We ran HSE06+SOC on InAs0.75Sb0.25/InAs0.75P0.25 on GaSb(001) and found that its conduction band discontinuity ΔEc (positive if higher in InAs0.75P0.25) is 0.054 eV, its valence band discontinuity ΔEv (positive if higher in InAs0.75Sb0.25) is 0.323 eV, its theoretical band gap Eg of InAs0.75Sb0.25 is 0.059 eV and its theoretical band gap Eg of InAs0.75P0.25 is 0.435 eV.
We ran LDA on stannite Cu2CdSnSe4 (space group I-42m) (-3.6% biaxial strain in the (100) plane) (remark: without LO-TO splitting) and found that its ω_max(Γ) is 235 1/cm.
We ran r2SCAN+rVV10 on Dy2PrK3S6 (space group C2/m, no. 12) and found that its average QTAIM charge of K is 0.80 e, its average QTAIM charge of Pr is 1.97 e, its average QTAIM charge of Dy is 1.97 e and its average QTAIM charge of S is -1.39 e.
When a vacant O site (Vac_O) in alarsite (aluminium arsenate) (on the 6c site with fractional coordinates (0.11, 0.7, 0.28)) is calculated with HSE06 (remark: further charges may be stable), the (2+/0) thermodynamic transition level above the valence band edge is 2.27 eV and the (2+/0) thermodynamic transition level below the conduction band edge is 4.01 eV.
We ran r2SCAN+rVV10 on MoRb2Se2S (space group C2/m, no. 12) and found that its magnetic moment is 0.0 Bohr magnetons per atom.
When UFeAl2 (space group Cmcm) is calculated with r2SCAN, the fraction of the positive contribution to thermal expansion canceled by modes with negative Grüneisen parameters at 300 K (r2SCAN) is 0.00 % and the r2SCAN full-QHA average linear CTE at 300 K is 11.5 ppm/K.
We ran r2SCAN with HSE06 band edges on a vacant S site (Vac_S) in SrAl2S4 (strontium thioaluminate) (space group Fddd, no. 70) (Wyck. 32h, x/a = 0.0, y/b = 0.25, z/c = 0.67) (remark: further charges may be stable) and found that its zero-phonon line for electron capture in charge state +2 is 2.41 eV, its reorganisation energy λ for electron capture by a centre of charge +2 is 1.52 eV, its mean phonon energy ħω for electron capture at q = +2 is 13 meV, its lower bound on the Huang–Rhys factor S for electron capture in charge state +2 is 113.6, its classical NMP barrier (e⁻ capture, initial charge state +2) is 0.13 eV and its Eem (radiative e⁻ capture, initial charge +2) is 0.90 eV.
When VTi2O4 (space group C2/c, no. 15) is calculated with r2SCAN+U, the cell volume per atom is 11 Å³/atom.
When BaZnSbF (space group P4/nmm) is calculated with r2SCAN, the theoretical band-gap energy (incl. SOC) is 0.00 eV.
When Al3Ag7 (space group C2/m, no. 12) is calculated with r2SCAN, the interband imaginary permittivity ε″ at 0.5 eV is 60, the interband imaginary permittivity ε″ at 0.75 eV is 29, the interband imaginary permittivity ε″ at 1 eV is 16, the interband imaginary permittivity ε″ at 1.25 eV is 12, the interband imaginary permittivity ε″ at 1.5 eV is 12 and the interband imaginary permittivity ε″ at 2 eV is 13.
We ran r2SCAN on BiIn4Au3Ba2 (space group P-4m2, no. 115) and found that its real part of the relative permittivity at 633 nm is -4.8 and its imaginary part of the relative permittivity at 633 nm is 18.
We ran r2SCAN on CoNi9 (space group P21) and found that its cell volume per atom is 11 Å³/atom.
When AgLaSeS (space group R-3m, no. 166) is calculated with r2SCAN+rVV10 and r2SCAN, the electron–LO-phonon coupling constant αe is 1.30, the electron polaron binding energy is 34 meV, the conduction-band polaron mass is 0.62 m₀, the αh is 1.95, the hole polaron binding energy is 52 meV and the polaronic hole mass is 1.5 m₀.
When electrons in Ruddlesden-Popper Ba2ZrO4 (space group I4/mmm) is calculated with HSE06+SOC, the thermopower at 900 K for a doping level of 1e+18 cm⁻³ is -620 μV/K, the thermopower at 900 K for a doping level of 1e+19 cm⁻³ is -421 μV/K, the thermopower at 900 K for a doping level of 1e+20 cm⁻³ is -225 μV/K and the thermopower at 900 K for a doping level of 1e+21 cm⁻³ is -78 μV/K.
When Pd3In (space group Pm-3m) (-0.75% biaxial strain in the (111) plane) is calculated with MACE-MPA-0 (machine-learned potential), the frequency of the lowest Γ-point optical mode (negative values denote imaginary frequencies) is 102.6 1/cm.
When CH8N4O4Te (space group P-1, no. 2) is calculated with HSE06+D3(BJ), the theoretical smallest direct gap is 4.577 eV and the hole effective mass (harmonic mean over directions) is 2.482 m₀.
We ran r2SCAN on MgBa3Ge2 (space group Ibam, no. 72) and found that its compression modulus is 26 GPa.
When La2CF2 (space group P-3m1, no. 164) is calculated with r2SCAN, the frequency of the lowest Γ-point optical mode (negative values denote imaginary frequencies) is 90.55 1/cm.
When Rh9Cr2V (space group P4/mmm, no. 123) is calculated with r2SCAN, the bare plasma frequency ωpl is 4.66 eV, the root-mean-square Fermi velocity is 3.45 ×10⁵ m/s, the figure of merit ρ0λ is 8.96 ×10⁻¹⁶ Ω m², the minimum plasma energy ħω_p is 3.78 eV, the maximum plasma frequency is 5.04 eV and the resistivity × MFP along the best axis is 7.68 ×10⁻¹⁶ Ω m².
When Mg6RhIn2 (space group P-62m) is calculated with r2SCAN, the real part of the relative permittivity at 633 nm is -18 and the imaginary part of the relative permittivity at 633 nm is 24.
We ran r2SCAN on TaAg2Au8 (space group Immm) and found that its 5d-projected electron count per Ta site in the occupied bands is 4.1, its tantalum 5d band centre (filled states only, Fermi level at zero) is -3.30 eV, its 4d-projected electron count per Ag site in the occupied bands is 9.9, its silver 4d band centre (filled states only, Fermi level at zero) is -4.34 eV, its 5d-projected electron count per Au site in the occupied bands is 9.7 and its gold 5d band centre (filled states only, Fermi level at zero) is -4.86 eV.
When Tl3La2AcTe6 (space group C2/m) is calculated with r2SCAN+rVV10, the formation energy relative to the convex hull is 10 meV atom⁻¹, the cohesive energy Ec is 4.19 eV atom⁻¹, the volumetric mass density is 6.83 g/cc and the ΔHf (incl. SOC) is -1.283 eV atom⁻¹.
We ran LDA on Zn2Rh4TiGe (space group P4/mmm, no. 123) ((001)-plane biaxial strain: -2%) and found that its density of states N(E) averaged over approximately EF ± 0.2 eV is 0.248 states/eV per atom.
When GaAlAsSb (space group Pmc21) (+1% biaxial strain in the (100) plane) is calculated with HSE06, the frequency of the lowest Γ-point optical mode (negative values denote imaginary frequencies) is 55.48 1/cm.
When ordered Ba0.8Sr0.2Zn (110) (space group P4/mmm, no. 123) (film 8.4 angstroms in thickness) is calculated with PBEsol, the surface formation energy is 0.5 J/m^2.
When Sn2Ba3As4 (space group C2/c, no. 15) is calculated with r2SCAN+rVV10, the 5p-projected electron count per Ba site in the occupied bands is 6.0, the barycentre of the filled part of the Ba 5p band referenced to the valence band edge Ev is -13.17 eV, the 5s-projected electron count per Sn site in the occupied bands is 1.3, the barycentre of the filled part of the Sn 5s band referenced to the valence band edge Ev is -7.60 eV, the 5p-projected electron count per Sn site in the occupied bands is 2.4 and the 4s-projected electron count per As site in the occupied bands is 1.7.
When InZr2P3O12 (space group R-3c, no. 167) is calculated with r2SCAN, the compression modulus is 125 GPa.
When ilmenite nickel(II) titanate is calculated with r2SCAN+U, with HSE06's ε∞, the low-frequency dielectric constant is 18. Experimentally, NiTiO3 (R-3) has a static permittivity of 18 (ceramic).
When WPd2Cu (space group R3m) is calculated with r2SCAN, the bare intraband plasma frequency ħω_p is 6.05 eV, the lowest principal unscreened plasma frequency is 4.76 eV, the lowest bulk plasmon energy is 10.82 eV, the plasmonic quality factor −ε1/ε2 at 633 nm is 0.24, the fraction of incident sunlight absorbed by an opaque specimen is 33 % and the luminous transmittance of a 10 nm thick film is 19 %.
We ran r2SCAN on ZnPt2Ce (space group P63/mmc, no. 194) and found that its average QTAIM charge of Ce is 1.64 e, its average QTAIM charge of Pt is -1.03 e and its average QTAIM charge of Zn is 0.42 e.
When Ag8Pt (001) (space group I4/mmm, no. 139) (film 4.0 angstroms in thickness) is calculated with EAM (force field), the surface formation energy is 1.1 J/m^2.
When FeCoMg14O16 (space group P4/mmm, no. 123) is calculated with r2SCAN+U, the single-axis rms displacement u_rms (Mg, 0 K) is 0.047 Å, the single-axis rms displacement u_rms (Co, 0 K) is 0.038 Å, the single-axis rms displacement u_rms (Fe, 0 K) is 0.039 Å and the single-axis rms displacement u_rms (O, 0 K) is 0.051 Å.